Simulation summary

formula; symmetry; functional; theoretical gap of one spin [eV]
Sr2MnScSe5; Cmc21; HSE06; 2.54
BaAl(PO4)2; P-3m1; HSE06; 7.85
HgMnSe2; R-3m; HSE06; 1.65
Ru2CaKO8; P-3m1, #164; HSE06; 3.99
Rh4La3CaO12; Pm, #6; HSE06; 1.93
AlNiFeNb; F-43m, #216; HSE06; 0.99